{"formula": "MnCoSb", "sg": "P4/nmm", "xc": "DFT (r2SCAN)", "electric field gradient (EFG) V_zz at manganese nuclei [×10²¹ V/m²]": 0.53, "manganese electric field gradient (EFG) asymmetry parameter": 0.00, "Mn quadrupolar coupling constant C_Q (absolute value) [MHz]": 4.23, "highest ν_NQR(Mn) [MHz]": 1.27, "electric field gradient (EFG) V_zz at cobalt nuclei [×10²¹ V/m²]": -2.66, "cobalt electric field gradient (EFG) asymmetry parameter": 0.00}